{"formula": "NaLi₅F₆", "sg": "C2/m, no. 12", "xc": "DFT (r2SCAN)", "principal component of the electric field gradient at the sodium site [×10²¹ V/m²]": 0.21, "Na quadrupolar asymmetry parameter ηQ": 0.97, "absolute value of the nuclear quadrupole coupling constant of sodium [MHz]": 0.517, "highest ν_NQR(Na) [MHz]": 0.296}
{"formula": "CaZnH₄", "sg": "Cmcm, no. 63", "xc": "DFT (r2SCAN)", "principal component of the electric field gradient at the calcium site [×10²¹ V/m²]": 1.62, "Ca quadrupolar asymmetry parameter ηQ": 0.49, "absolute value of the nuclear quadrupole coupling constant of calcium [MHz]": 1.60, "highest ν_NQR(Ca) [MHz]": 0.335, "principal component of the electric field gradient at the zinc site [×10²¹ V/m²]": 3.40, "Zn quadrupolar asymmetry parameter ηQ": 0.92}
{"formula": "Eu₂(CN₂)Br₂", "sg": "C2/m, no. 12", "xc": "DFT (r2SCAN)", "principal component of the electric field gradient at the europium site [×10²¹ V/m²]": 5.28, "Eu quadrupolar asymmetry parameter ηQ": 0.72, "absolute value of the nuclear quadrupole coupling constant of europium [MHz]": 115, "highest ν_NQR(Eu) [MHz]": 31.9, "principal component of the electric field gradient at the carbon site [×10²¹ V/m²]": -4.11, "C quadrupolar asymmetry parameter ηQ": 0.05}
{"formula": "KNbBr₆", "sg": "F4̄3m, no. 216", "xc": "r2SCAN+rVV10", "principal component of the electric field gradient at the potassium site [×10²¹ V/m²]": 0.00, "principal component of the electric field gradient at the niobium site [×10²¹ V/m²]": 0.00, "principal component of the electric field gradient at the bromine site [×10²¹ V/m²]": 17.4, "Br quadrupolar asymmetry parameter ηQ": 0.38, "absolute value of the nuclear quadrupole coupling constant of bromine [MHz]": 130, "highest ν_NQR(Br) [MHz]": 66.3}
{"formula": "Ca3PdIn3Ge2", "sg": "P-62m", "xc": "DFT (r2SCAN)", "principal component of the electric field gradient at the calcium site [×10²¹ V/m²]": -0.64, "Ca quadrupolar asymmetry parameter ηQ": 0.72, "absolute value of the nuclear quadrupole coupling constant of calcium [MHz]": 0.636, "highest ν_NQR(Ca) [MHz]": 0.129, "principal component of the electric field gradient at the palladium site [×10²¹ V/m²]": 4.10, "Pd quadrupolar asymmetry parameter ηQ": 0.00}
{"formula": "TaCrSi", "sg": "P6̄2m, no. 189", "xc": "DFT (r2SCAN)", "principal component of the electric field gradient at the tantalum site [×10²¹ V/m²]": 14.7, "Ta quadrupolar asymmetry parameter ηQ": 0.12, "absolute value of the nuclear quadrupole coupling constant of tantalum [MHz]": 1128, "highest ν_NQR(Ta) [MHz]": 241, "principal component of the electric field gradient at the chromium site [×10²¹ V/m²]": 3.11, "Cr quadrupolar asymmetry parameter ηQ": 0.54}
{"formula": "SnSbO₂Br", "sg": "Cmcm, no. 63", "xc": "DFT (r2SCAN)", "principal component of the electric field gradient at the oxygen site [×10²¹ V/m²]": -3.75, "O quadrupolar asymmetry parameter ηQ": 0.92, "absolute value of the nuclear quadrupole coupling constant of oxygen [MHz]": 2.32, "highest ν_NQR(O) [MHz]": 0.622, "principal component of the electric field gradient at the bromine site [×10²¹ V/m²]": 6.22, "Br quadrupolar asymmetry parameter ηQ": 0.11}
{"formula": "CaRh₂Sn", "sg": "P4/mmm, no. 123", "xc": "DFT (r2SCAN)", "principal component of the electric field gradient at the calcium site [×10²¹ V/m²]": 0.85, "Ca quadrupolar asymmetry parameter ηQ": 0.00, "absolute value of the nuclear quadrupole coupling constant of calcium [MHz]": 0.837, "highest ν_NQR(Ca) [MHz]": 0.179, "principal component of the electric field gradient at the rhodium site [×10²¹ V/m²]": -2.85, "Rh quadrupolar asymmetry parameter ηQ": 0.07}